DFT results

Crystal & Symmetry & Method & Remark & Enthalpy of formation [eV atom⁻¹] & experimental value \\
\hline
SrCrO4 & P21/c & r2SCANh & - & -2.4 & formation enthalpy -1435 kJ/mol (monoclinic) \\
Li$_3$H$_3$P$_2$ & No. 6 & r²SCAN & - & -0.4 & - \\
Cu$_4$Si & No. 87 & PET-OMat-S (machine-learned potential) & - & 0.0 & - \\
ordered Rb$_2$Se$_{0.25}$S$_{0.25}$Te$_{0.5}$ & No. 10 & PET-OMat-S (machine-learned potential) & - & -1.0 & - \\
IrCuAl$_2$ & No. 67 & PBEsol & - & -0.7 & - \\
Ti$_4$LiAg & No. 123 & PBEsol & - & 0.0 & - \\
ordered Cd$_{0.75}$Zn$_{0.25}$S$_{0.75}$Se$_{0.25}$ & No. 123 & MS2 & doubtful: it includes the strain energy of another functional's geometry & -0.5 & - \\
CuPdF$_5$ & No. 1 & r2SCAN+U+rVV10 & - & -1.6 & - \\
ordered Rb$_{0.5}$Cs$_{2.5}$P & No. 156 & r²SCAN & - & -0.3 & - \\
CsFeSiO$_4$ & No. 26 & HSE06 & - & -2.3 & - \\
CuSiAsTe & No. 160 & TM & - & 0.1 & - \\
KLi2Bi & Pmmn & SevenNet-0 (machine-learned potential) & - & -0.5 & - \\